DFT results

r²SCAN run on YNi2CuGa4 (space group R-3m) finished: intensity reflection coefficient at 450 nm = 45 %, intensity reflection coefficient at 550 nm = 42 %, intensity reflection coefficient at 633 nm = 48 %, intensity reflection coefficient at 650 nm = 50 %
r²SCAN run on Ti2MnGe2 (space group P4/mbm, #127) finished: intensity reflection coefficient at 450 nm = 46 %, intensity reflection coefficient at 550 nm = 49 %, intensity reflection coefficient at 633 nm = 50 %, intensity reflection coefficient at 650 nm = 50 %
r2SCAN+rVV10 run on RhAu2Bi8 (space group C2/m, #12) finished: intensity reflection coefficient at 450 nm = 64 %, intensity reflection coefficient at 550 nm = 63 %, intensity reflection coefficient at 633 nm = 63 %, intensity reflection coefficient at 650 nm = 63 %
r²SCAN run on Ca2Ni5Si4 (space group Fmmm, #69) finished: intensity reflection coefficient at 450 nm = 43 %, intensity reflection coefficient at 550 nm = 44 %, intensity reflection coefficient at 633 nm = 48 %, intensity reflection coefficient at 650 nm = 50 %
r2SCAN+rVV10 run on CaLa3S4 (space group Pm-3m, #221) finished: intensity reflection coefficient at 450 nm = 13 %, intensity reflection coefficient at 550 nm = 15 %, intensity reflection coefficient at 633 nm = 40 %, intensity reflection coefficient at 650 nm = 49 %
r²SCAN run on Ti2WPt (space group P4/mmm, #123) finished: intensity reflection coefficient at 450 nm = 55 %, intensity reflection coefficient at 550 nm = 60 %, intensity reflection coefficient at 633 nm = 65 %, intensity reflection coefficient at 650 nm = 66 %
r²SCAN run on Y2Au6In (space group P-3m1, #164) finished: intensity reflection coefficient at 450 nm = 57 %, intensity reflection coefficient at 550 nm = 69 %, intensity reflection coefficient at 633 nm = 68 %, intensity reflection coefficient at 650 nm = 68 %
r²SCAN run on InGa4 (space group Fmmm, #69) finished: intensity reflection coefficient at 450 nm = 92 %, intensity reflection coefficient at 550 nm = 91 %, intensity reflection coefficient at 633 nm = 90 %, intensity reflection coefficient at 650 nm = 91 %
r²SCAN run on Co2Pd4As3 (space group Amm2, #38) finished: intensity reflection coefficient at 450 nm = 52 %, intensity reflection coefficient at 550 nm = 53 %, intensity reflection coefficient at 633 nm = 53 %, intensity reflection coefficient at 650 nm = 53 %
r²SCAN run on SrPd2Al8 (space group C2/m, #12) finished: intensity reflection coefficient at 450 nm = 58 %, intensity reflection coefficient at 550 nm = 56 %, intensity reflection coefficient at 633 nm = 59 %, intensity reflection coefficient at 650 nm = 60 %
r²SCAN run on PdGa2Sn (space group P21/m) finished: intensity reflection coefficient at 450 nm = 72 %, intensity reflection coefficient at 550 nm = 73 %, intensity reflection coefficient at 633 nm = 73 %, intensity reflection coefficient at 650 nm = 73 %
r²SCAN run on Ba2Pt6GeSi (space group C2/m, #12) finished: intensity reflection coefficient at 450 nm = 53 %, intensity reflection coefficient at 550 nm = 53 %, intensity reflection coefficient at 633 nm = 53 %, intensity reflection coefficient at 650 nm = 53 %
r²SCAN run on MgIrGa5 (space group P4/mmm, #123) finished: intensity reflection coefficient at 450 nm = 59 %, intensity reflection coefficient at 550 nm = 65 %, intensity reflection coefficient at 633 nm = 62 %, intensity reflection coefficient at 650 nm = 61 %
r²SCAN run on Zr4C3Sb (space group P63/mmc, #194) finished: intensity reflection coefficient at 450 nm = 42 %, intensity reflection coefficient at 550 nm = 46 %, intensity reflection coefficient at 633 nm = 54 %, intensity reflection coefficient at 650 nm = 55 %
r²SCAN run on SrMnCoP2 (space group I-4m2, #119) finished: intensity reflection coefficient at 450 nm = 33 %, intensity reflection coefficient at 550 nm = 39 %, intensity reflection coefficient at 633 nm = 40 %, intensity reflection coefficient at 650 nm = 40 %
r²SCAN run on Ta2Ru3Ga (space group P4/mmm) finished: intensity reflection coefficient at 450 nm = 52 %, intensity reflection coefficient at 550 nm = 52 %, intensity reflection coefficient at 633 nm = 50 %, intensity reflection coefficient at 650 nm = 50 %
r²SCAN run on Pu2Ti2O5S2 (space group I4/mmm, #139) finished: intensity reflection coefficient at 450 nm = 20 %, intensity reflection coefficient at 550 nm = 19 %, intensity reflection coefficient at 633 nm = 18 %, intensity reflection coefficient at 650 nm = 18 %
r²SCAN run on Cu7Al3 (space group C2/m, #12) finished: intensity reflection coefficient at 450 nm = 56 %, intensity reflection coefficient at 550 nm = 54 %, intensity reflection coefficient at 633 nm = 53 %, intensity reflection coefficient at 650 nm = 56 %
r²SCAN run on MnFe4B2P (space group I4/mcm, #140) finished: intensity reflection coefficient at 450 nm = 47 %, intensity reflection coefficient at 550 nm = 52 %, intensity reflection coefficient at 633 nm = 54 %, intensity reflection coefficient at 650 nm = 55 %
r2SCAN+rVV10 run on CsRbTlBi (space group Imm2, #44) finished: intensity reflection coefficient at 450 nm = 34 %, intensity reflection coefficient at 550 nm = 30 %, intensity reflection coefficient at 633 nm = 27 %, intensity reflection coefficient at 650 nm = 27 %
r²SCAN run on V2Ga5 (space group P4/mbm) finished: intensity reflection coefficient at 450 nm = 52 %, intensity reflection coefficient at 550 nm = 56 %, intensity reflection coefficient at 633 nm = 58 %, intensity reflection coefficient at 650 nm = 59 %
r²SCAN run on Y2AuZn3 (space group Fmmm, #69) finished: intensity reflection coefficient at 450 nm = 37 %, intensity reflection coefficient at 550 nm = 61 %, intensity reflection coefficient at 633 nm = 66 %, intensity reflection coefficient at 650 nm = 66 %
r2SCAN+rVV10 run on Y8PdTe4Se3 (space group R-3m, #166) finished: intensity reflection coefficient at 450 nm = 25 %, intensity reflection coefficient at 550 nm = 26 %, intensity reflection coefficient at 633 nm = 34 %, intensity reflection coefficient at 650 nm = 36 %
r²SCAN run on CaY2Zn2 (space group P4/mbm) finished: intensity reflection coefficient at 450 nm = 51 %, intensity reflection coefficient at 550 nm = 55 %, intensity reflection coefficient at 633 nm = 60 %, intensity reflection coefficient at 650 nm = 62 %